Simulation summary

| crystal | space group | system | functional | remark | result |
|---|---|---|---|---|---|
| Co$_3$NiO$_7$ | P$\bar{1}$, triclinic | gap: HSE06, wavelength: 365, period: 100, width: 30, height: 150 | r2SCAN, with independent particles | - | optical constant n of the film at a wavelength of 365 nm 2.58; imaginary refractive index k of the film at 365 nm 1.93 |
| Ga$_3$InN$_4$ | P3m1, trigonal | temperature: 300 K | DFT (r2SCAN) | - | median mean free path of heat carriers 170 nm; median heat-carrier speed 3.4 km s⁻¹; median τ of heat-carrying phonons 51 ps |
| Ba$_6$Ge$_2$HN | P2$_1$/c, monoclinic | - | r2SCAN+rVV10 | - | 2p-projected electron count per N site in the occupied bands 4.7; normalized first moment of the occupied N 2p projected density of states about the VBM -1.72 eV; 1s-projected electron count per H site in the occupied bands 1.6; normalized first moment of the occupied H 1s projected density of states about the VBM -3.99 eV |
| GaO | Immm, orthorhombic | pressurized to 2 GPa | DFT (r2SCAN) | - | lowest zone-center optical phonon frequency (negative if imaginary) 159.8 cm^-1; directionally averaged lattice thermal conductivity κ$_L$ at 300 K 18.46 W/(m·K); orientation-averaged phonon thermal conductivity at 300 K for isotopically pure material 18.61 W/(m·K) |
| AlRe$_2$V$_3$ | P4/mmm, tetragonal | - | SOGGA | doubtful: it includes the strain energy of another functional's geometry | formation energy per atom -0.28 eV atom⁻¹ |
| hexagonal H$_3$Ho | - | free carriers (electrons) | hybrid DFT (HSE06) | - | Seebeck coefficient at 300 K and a carrier concentration of 1e+18 cm⁻³ -343 μV K⁻¹; Seebeck coefficient at 300 K and a carrier concentration of 1e+19 cm⁻³ -189 μV K⁻¹; Seebeck coefficient at 300 K and a carrier concentration of 1e+20 cm⁻³ -56 μV K⁻¹ |
| Ag$_2$S$_3$SnTeZn | Cm, monoclinic | - | r2SCAN+rVV10 | - | closest Zn–S contact distance 2.33 Å; closest Sn–S contact distance 2.42 Å; closest Ag–S contact distance 2.53 Å; closest Zn–Te contact distance 2.65 Å |
| scheelite-type CaMoO$_4$ | - | $\mathrm{Mo_{i}}$ | hybrid DFT (HSE06) | - | (4+/3+) thermodynamic transition level above the valence band edge 1.31 eV; (4+/3+) thermodynamic transition level below the conduction band edge 3.75 eV; (3+/2+) thermodynamic transition level above the valence band edge 2.16 eV; (3+/2+) thermodynamic transition level below the conduction band edge 2.90 eV |
| HgMgS$_4$Zn$_2$ | I$\bar{4}$2m, tetragonal | - | DFT (r2SCAN) | - | mass-specific isochoric heat capacity at 298 K 0.373 J/(g K) |
| La3Ge2Si2 | C2/m | - | DFT (r2SCAN) | - | ρλ figure of merit along the worst transport axis 40.2 ×10⁻¹⁶ Ω m² |
| NiO$_4$Se | Cmcm, orthorhombic | - | hybrid DFT (HSE06) | - | highest Γ-point phonon frequency without LO–TO splitting (HSE06) 971 cm^-1; Raman scattering efficiency of the strongest peak above 50 cm⁻¹ (HSE06) 263.7 10⁻⁹ per cm and steradian; total Raman scattering efficiency above 50 cm⁻¹ (HSE06, LO modes excluded) 730.2 10⁻⁹ per cm and steradian; area of the most intense Raman band as a percentage of the total spectral area (HSE06) 36 % |
| CaYPt | C2/m | - | DFT (r2SCAN) | - | Ca 3d partial density of states at the Fermi level per eV per Ca atom 0.51; Y 4d partial density of states at the Fermi level per eV per Y atom 1.31; Pt 5d partial density of states at the Fermi level per eV per Pt atom 0.11 |
| (0 0 1) monoclinic O$_3$RbTa surface | C2/m, monoclinic | - | DFT (r2SCAN) | - | surface ionisation energy 4.48 eV |
| low-cristobalite GaO$_4$P | - | - | DFT (r2SCAN) | signs depend on the cell's orientation | electronic part of the linear electro-optic coefficient r$_{63}$ 0.45 pm/V; electronic part of the linear electro-optic coefficient r$_{52}$ 0.45 pm/V; electronic part of the linear electro-optic coefficient r$_{41}$ 0.46 pm/V |
| Heusler Ru$_2$SnTi | - | hole carriers | HSE06 + SOC | - | Seebeck coefficient at 600 K and a carrier concentration of 1e+18 cm⁻³ 470 μV K⁻¹; Seebeck coefficient at 600 K and a carrier concentration of 1e+19 cm⁻³ 300 μV K⁻¹; Seebeck coefficient at 600 K and a carrier concentration of 1e+20 cm⁻³ 124 μV K⁻¹ |
| CHf$_6$Sn | R$\bar{3}$, rhombohedral | - | DFT (r2SCAN) | - | 5d-projected electron count per Hf site in the occupied bands 3.0; occupied Hf 5d band center relative to the Fermi level -1.87 eV; 5s-projected electron count per Sn site in the occupied bands 1.3; occupied Sn 5s band center relative to the Fermi level -8.24 eV; 5p-projected electron count per Sn site in the occupied bands 3.1; occupied Sn 5p band center relative to the Fermi level -3.06 eV |